First-principles data

Q: What does r²SCAN give for CsSc4SiO2Te2 in P4/mmm?
A: The magnetic moment is 0.00 μB/formula unit.